1. YMoN3 in Ama2, +0.75% biaxial strain in the (010) plane: r2SCAN meta-GGA E(ε) − E(0) 1.280 meV/atom, mean in-plane stress σ_∥ (positive = tensile) 1.861 GPa
2. LaAuSe₂ in C2/m, (001)-plane biaxial strain: -3%, cell clamped out of plane: rMS-RPBEl E(ε) − E(0) 16.89 meV/atom, mean in-plane stress σ_∥ (positive = tensile) -2.875 GPa
3. BaHfSb₂O₈ in C2/m, +1.5% biaxial strain parallel to (001): r2SCAN meta-GGA E(ε) − E(0) 2.051 meV/atom, mean in-plane stress σ_∥ (positive = tensile) 1.512 GPa
4. SiO₂ in Fd-3m, under uniaxial strain of +1.5% in the [111] direction: Tersoff (force field) E(ε) − E(0) 1.508 meV/atom, σ_uniaxial (tensile > 0) 1.785 GPa
5. Nb6InSn in Pm-3, +1% uniaxial strain along [001]: PET-MAD-S 1.6 (machine-learned potential) E(ε) − E(0) 0.930 meV/atom, σ_uniaxial (tensile > 0) 1.584 GPa
6. TaNi3 in Pmmn, -0.5% biaxial strain in the (001) plane: PET-OMAD-S (machine-learned potential) E(ε) − E(0) 0.722 meV/atom, mean in-plane stress σ_∥ (positive = tensile) -1.946 GPa
7. ordered Al₂CS₀.₅Se₀.₅ in I-4, under +3.6% shear between [100] and [001]: DFT (PBEsol) E(ε) − E(0) 5.768 meV/atom, shear stress 3.254 GPa
8. Ti₂Mo₅Co in Pmmm, under uniaxial strain of +2% in the [100] direction: EAM (force field) E(ε) − E(0) 4.388 meV/atom, σ_uniaxial (tensile > 0) 4.481 GPa
9. Li2PbGeS4 in I-42m, +1.2% uniaxial strain along [001]: r2SCAN meta-GGA E(ε) − E(0) 0.269 meV/atom, σ_uniaxial (tensile > 0) 0.338 GPa
10. Mg₂ZnN₂ in I4/mmm, -3.6% biaxial strain parallel to (100): SevenNet-l3i5+D3(BJ) (machine-learned potential) E(ε) − E(0) 32.26 meV/atom, mean in-plane stress σ_∥ (positive = tensile) -12.95 GPa
11. hawleyite (CdS), under uniaxial strain of +0.75% in the [111] direction: r2SCAN meta-GGA E(ε) − E(0) 0.240 meV/atom, σ_uniaxial (tensile > 0) 0.516 GPa
12. Cs₂PdS₂ in Cmc2₁, -2.4% biaxial strain parallel to (100): r2SCAN meta-GGA E(ε) − E(0) 8.285 meV/atom, mean in-plane stress σ_∥ (positive = tensile) -1.817 GPa
13. CuInBr₄ in C2/m, +2.4% biaxial strain parallel to (100): r2SCAN+D3(BJ) E(ε) − E(0) 6.423 meV/atom, mean in-plane stress σ_∥ (positive = tensile) 1.606 GPa
14. ordered Cu₂ZrTe₂.₅S₀.₅ in Cm, +3% biaxial strain parallel to (001): DFT (PBEsol) E(ε) − E(0) 12.02 meV/atom, mean in-plane stress σ_∥ (positive = tensile) 2.591 GPa
15. Hg3ZnTe4 in Pm, -3.6% uniaxial strain along [100], other dimensions held: PET-MAD-S 1.6+D3(BJ) (machine-learned potential) E(ε) − E(0) 11.12 meV/atom, σ_uniaxial (tensile > 0) -3.057 GPa
16. Cu2HgSnTe4 in I-42m, -1.2% uniaxial strain along [001]: DFT (PBEsol) E(ε) − E(0) 0.434 meV/atom, σ_uniaxial (tensile > 0) -0.381 GPa